First-principles data

compound	symmetry	theory	bulk modulus [GPa]
ordered Ta0.5Nb0.5Mo	P2/m	GGA-PBEsol	237
ReMn3	Pm-3n	GGA-PBE	203